DFT results

PBEsol predicts that YIn2Te2S2 in Cm has a cell volume (Z = 2) of 383.1 Å³.
r²SCAN+D3(BJ) predicts that C8H20Cl4Se2Sn in P21/c has a cell volume (70 atoms) of 815.7 Å³.
SCAN gives Hf2ZrCN in R3m a cell volume (hexagonal axes, 15 atoms) of 217.8 Å³.
PBE+D3 gives rutile-type osmium dioxide a cell volume of 64.38 Å³, a number of atoms in the cell of 6 and a volume per atom of 10.73 Å³.
SCAN predicts that the calcium indium gallium nitride Ca2InGaN2 in P4mm has a cell volume of 101.7 Å³, a number of atoms in the cell of 6 and a volume per atom of 16.96 Å³.
MACE-MPA-0 (machine-learned potential) predicts that α-hafnium has a cell volume of 44.85 Å³ and a number of atoms in the cell of 2.
r2SCAN gives the Ti-Ag compound Ti4Ag3 in I4/mmm a cell volume (Z = 2) of 239.9 Å³.
r2SCAN gives ordered Hf0.5Ti0.5O2 in P-4m2 a cell volume (6 atoms) of 62.30 Å³ and a volume per atom of 10.38 Å³.
MACE-MPA-0 (machine-learned potential) predicts that lead zirconate (PbZrO3) in I4/m has a cell volume of 727.6 Å³ and a number of atoms in the cell of 40.
SG4 predicts that LaLuAg2Cu2Zn6 in Imm2 has a cell volume (24 atoms) of 405.9 Å³.
PET-OMAD-S (machine-learned potential) gives zinc germanium nitride (ZnGeN2) in P3m1 a cell volume (Z = 1) of 46.00 Å³ and a volume per atom of 11.50 Å³.
Stillinger-Weber (force field) gives ordered ZnS0.25Te0.75 in Pmm2 a cell volume of 209.1 Å³ and a number of atoms in the cell of 8.
PET-MAD-S 1.6 (machine-learned potential) gives Tl2MgF4 in I4/mmm a cell volume of 227.2 Å³ and a number of formula units Z of 2.
PBE predicts that the Nb-V-Rh compound Nb2VRh9 in P63/mmc has a cell volume (Z = 2) of 347.8 Å³ and a volume per atom of 14.49 Å³.
SevenNet-0 (machine-learned potential) gives potassium bifluoride (KHF2) in P63/mmc a cell volume of 142.8 Å³, a number of atoms in the cell of 8 and a volume per atom of 17.85 Å³.
PBE gives CsAlGeO4 in I-4 a cell volume of 262.8 Å³ and a number of formula units Z of 2.